Simulation summary

Q: What does DFT-PBEsol give for Ac4N2O3 (C2/m)?
A: The mean distance from the O site to its first shell of neighbours is 2.724 Å.